We ran r2SCAN+rVV10 on Sr2RuIO6 in R-3 (remark: the magnetic order is undecided) and found that its total magnetic moment is 1.0 μB/formula unit.
When Sc5Sn3 intermetallic in Pbam is calculated with r²SCAN (remark: the magnetic order is undecided), the magnetic moment is 2.35 μB/formula unit.
We ran r²SCAN on Na2BSO4F3 in P-1 and found that its total magnetic moment is 0.00 μB/formula unit.
When lithium vanadium disulfide in P-3m1 is calculated with r²SCAN, the total magnetic moment per formula unit is 0.00 μB.
When GdVO4 in I41/amd is calculated with LDA+U (remark: other calculations of this phase find no net moment), the total magnetic moment is 7.00 μB per formula unit.
When Ba4Mg(CN2)4F2 in P21/c is calculated with r²SCAN, the net magnetisation is 0.00 μB per formula unit.
When iridium vanadium oxide (Ir3VO6) in R3 is calculated with rev-vdW-DF2 (remark: another spin order may be lower), the net moment is 1.99 μB/formula unit.
We ran r²SCAN on lithium copper vanadium selenide (Li2CuVSe4) in P-42m and found that its magnetic moment is 0.00 μB per formula unit.
When Mg2VMoO6 in R3 is calculated with r²SCAN, the magnetic moment is 0.00 μB per formula unit.
When lithium aluminum iodide in P-42c is calculated with r2SCAN+rVV10, the total magnetic moment is 0.00 μB per formula unit.
When PdVSe4 in C2/m is calculated with r2SCAN+rVV10, the net moment is 0.00 μB/formula unit.
When rubidium thallium copper bromide (RbTlCuBr6) in P1 is calculated with r2SCAN+rVV10, the magnetic moment is 0.00 μB/formula unit.
We ran r²SCAN on scandium titanium sulfide (ScTi4S8) in R-3m (remark: the magnetic order is undecided) and found that its magnetic moment per formula unit is 0.14 μB.
When Fe2CoBe intermetallic in F-43m is calculated with r²SCAN, the net moment per formula unit is 6.35 μB.
We ran r²SCAN on gadolinium aluminum fluoride (GdAlF6) in Fm-3m and found that its M_tot per f.u. is 7.00 μ_B.
When Ag2ZnSiTe4 in I-4 is calculated with r²SCAN, the total spin moment is 0.00 μB/formula unit.